r²SCAN+rVV10 gives Tl₂PbHg₂Se₄ (C2/m, monoclinic) a zz component of the Tl electric-field-gradient tensor in its principal axis system of -3.46 ×10²¹ V/m², an asymmetry parameter of the electric field gradient at Tl of 0.52, a zz component of the Pb electric-field-gradient tensor in its principal axis system of 23.0 ×10²¹ V/m² and an asymmetry parameter of the electric field gradient at Pb of 0.05.
r²SCAN+U predicts that Mg30CoCrO32 (P4/mmm) has a zz component of the Co electric-field-gradient tensor in its principal axis system of -1.09 ×10²¹ V/m², an asymmetry parameter of the electric field gradient at Co of 0.00, a Co NQCC (absolute value) of 11.1 MHz, a highest nuclear quadrupole resonance frequency of cobalt of 2.38 MHz, a zz component of the Cr electric-field-gradient tensor in its principal axis system of 1.06 ×10²¹ V/m² and an asymmetry parameter of the electric field gradient at Cr of 0.00.
DFT-r2SCAN predicts that Ba2Pd5P (I4mm) has a zz component of the Ba electric-field-gradient tensor in its principal axis system of 15.5 ×10²¹ V/m², an asymmetry parameter of the electric field gradient at Ba of 0.41, a Ba NQCC (absolute value) of 88.2 MHz, a highest nuclear quadrupole resonance frequency of barium of 45.4 MHz, a zz component of the P electric-field-gradient tensor in its principal axis system of -0.25 ×10²¹ V/m² and an asymmetry parameter of the electric field gradient at P of 0.00.
DFT-r2SCAN gives NdIrSi (P2₁3, cubic) a zz component of the Si electric-field-gradient tensor in its principal axis system of 4.22 ×10²¹ V/m² and an asymmetry parameter of the electric field gradient at Si of 0.00.
r²SCAN+rVV10 predicts that C₁₀H₁₈OS₄ (P2₁, monoclinic) has a zz component of the O electric-field-gradient tensor in its principal axis system of -18.0 ×10²¹ V/m², an asymmetry parameter of the electric field gradient at O of 0.33, an O NQCC (absolute value) of 11.1 MHz and a highest nuclear quadrupole resonance frequency of oxygen of 3.28 MHz.
r²SCAN+rVV10 predicts that C₄H₁₀Cl₄HfSe₂ (P2₁, monoclinic) has a zz component of the Hf electric-field-gradient tensor in its principal axis system of -13.0 ×10²¹ V/m², an asymmetry parameter of the electric field gradient at Hf of 0.93, a Hf NQCC (absolute value) of 1056 MHz and a highest nuclear quadrupole resonance frequency of hafnium of 206 MHz.
r²SCAN+rVV10 gives Cs2TiI2Cl4 (I4/mmm) a zz component of the Cl electric-field-gradient tensor in its principal axis system of 7.17 ×10²¹ V/m², an asymmetry parameter of the electric field gradient at Cl of 0.05, a Cl NQCC (absolute value) of 14.2 MHz and a highest nuclear quadrupole resonance frequency of chlorine of 7.08 MHz.
DFT-r2SCAN gives Mg₂Ag₈Al (Immm, orthorhombic) a zz component of the Mg electric-field-gradient tensor in its principal axis system of -1.17 ×10²¹ V/m², an asymmetry parameter of the electric field gradient at Mg of 0.01, a Mg NQCC (absolute value) of 5.65 MHz, a highest nuclear quadrupole resonance frequency of magnesium of 1.70 MHz, a zz component of the Al electric-field-gradient tensor in its principal axis system of 2.32 ×10²¹ V/m² and an asymmetry parameter of the electric field gradient at Al of 0.39.
DFT-r2SCAN predicts that SrCaYRuO6 (Pc) has a zz component of the Sr electric-field-gradient tensor in its principal axis system of -4.90 ×10²¹ V/m², an asymmetry parameter of the electric field gradient at Sr of 0.22, a Sr NQCC (absolute value) of 36.1 MHz, a highest nuclear quadrupole resonance frequency of strontium of 6.00 MHz, a zz component of the Ca electric-field-gradient tensor in its principal axis system of -2.17 ×10²¹ V/m² and an asymmetry parameter of the electric field gradient at Ca of 0.39.
DFT-r2SCAN predicts that SnV₃S₆ (P6₃/mcm, hexagonal) has a zz component of the Sn electric-field-gradient tensor in its principal axis system of -2.61 ×10²¹ V/m², an asymmetry parameter of the electric field gradient at Sn of 0.15, a zz component of the S electric-field-gradient tensor in its principal axis system of 2.57 ×10²¹ V/m², an asymmetry parameter of the electric field gradient at S of 0.89, a S NQCC (absolute value) of 4.31 MHz and a highest nuclear quadrupole resonance frequency of sulfur of 2.42 MHz.
r²SCAN+U gives NaSn₂MoF₈ (P-1, triclinic) a zz component of the Na electric-field-gradient tensor in its principal axis system of 2.47 ×10²¹ V/m², an asymmetry parameter of the electric field gradient at Na of 0.39, a Na NQCC (absolute value) of 6.22 MHz, a highest nuclear quadrupole resonance frequency of sodium of 3.18 MHz, a zz component of the Sn electric-field-gradient tensor in its principal axis system of -20.9 ×10²¹ V/m² and an asymmetry parameter of the electric field gradient at Sn of 0.03.
r²SCAN+U+rVV10 predicts that C₇H₁₁NNiO₈ (P-1, triclinic) has a zz component of the N electric-field-gradient tensor in its principal axis system of -7.37 ×10²¹ V/m², an asymmetry parameter of the electric field gradient at N of 0.25, a N NQCC (absolute value) of 3.64 MHz and a highest nuclear quadrupole resonance frequency of nitrogen of 2.96 MHz.
DFT-r2SCAN predicts that Ca₆Pt₅Ag (Cmmm, orthorhombic) has a zz component of the Ag electric-field-gradient tensor in its principal axis system of 1.02 ×10²¹ V/m².
DFT-r2SCAN gives CaPd2Al2 (P4/nmm) a zz component of the Ca electric-field-gradient tensor in its principal axis system of 0.80 ×10²¹ V/m², an asymmetry parameter of the electric field gradient at Ca of 0.00, a Ca NQCC (absolute value) of 0.791 MHz and a highest nuclear quadrupole resonance frequency of calcium of 0.169 MHz.
DFT-r2SCAN gives NaMgF3 (Cmcm) a zz component of the Na electric-field-gradient tensor in its principal axis system of -0.33 ×10²¹ V/m², an asymmetry parameter of the electric field gradient at Na of 0.45, a Na NQCC (absolute value) of 0.826 MHz, a highest nuclear quadrupole resonance frequency of sodium of 0.427 MHz, a zz component of the Mg electric-field-gradient tensor in its principal axis system of 0.79 ×10²¹ V/m² and an asymmetry parameter of the electric field gradient at Mg of 0.43.
DFT-r2SCAN predicts that BiGaTeO6 (P-31c) has a zz component of the Bi electric-field-gradient tensor in its principal axis system of -9.65 ×10²¹ V/m², an asymmetry parameter of the electric field gradient at Bi of 0.00, a Bi NQCC (absolute value) of 98.4 MHz, a highest nuclear quadrupole resonance frequency of bismuth of 16.4 MHz, a zz component of the Ga electric-field-gradient tensor in its principal axis system of 2.14 ×10²¹ V/m² and an asymmetry parameter of the electric field gradient at Ga of 0.00.